At the DFT (LDA) level, WV2CrN4 (Cmmm) shows a calculated VBM–CBM gap of 0.0 eV.
At the DFT-HSE06 level, Ti5WO13 (P21/c, No. 14) shows a calculated VBM–CBM gap of 3.6 eV.
At the DFT-HSE06 level, CdZn3BiSb7 (P21, No. 4) shows a calculated VBM–CBM gap of 1.0 eV.
According to DFT-r2SCAN, NiPd14Te (Amm2, No. 38) has a calculated VBM–CBM gap of 0.0 eV.
According to DFT-HSE06, Ag2CdSnSTe3 (Cm, No. 8) (-1% [010] uniaxial strain) has a calculated VBM–CBM gap of 0.4 eV.
According to DFT-HSE06, NdGeBO5 (P21/c, No. 14) (remark: 4f levels left out) has a calculated VBM–CBM gap of 6.2 eV.
At the DFT-HSE06 level, Lu2BiO2 (I4/mmm, No. 139) shows a calculated VBM–CBM gap of 0.0 eV. In the lab, it shows a band gap of 0 eV (ThCr2Si2 type, a metal, no gap).
According to DFT-HSE06, CeAcSbO2 (I4mm, No. 107) has a calculated VBM–CBM gap of 0.0 eV.
According to DFT-HSE06, NaV3O6 (P63/m, No. 176) has a calculated VBM–CBM gap of 0.0 eV.
According to DFT-HSE06, bismuth oxyselenide (I4/mmm, No. 139) (+1.5% [001] uniaxial strain) has a calculated VBM–CBM gap of 1.2 eV.
At the DD-r²SCANH with spin-orbit coupling level, SrGa2Sb2O7 (R32, No. 155) shows a calculated VBM–CBM gap of 5.5 eV.
According to DFT-HSE06, Cd2(SO4)(OH)2 (C2/c) has a calculated VBM–CBM gap of 4.5 eV.